Calculated properties

| crystal | space group | case | method | energy relative to the Cmmm order [meV/atom] |
|---|---|---|---|---|
| MgCd3O4 | Cmmm | Imma order | N12 | -0.051 |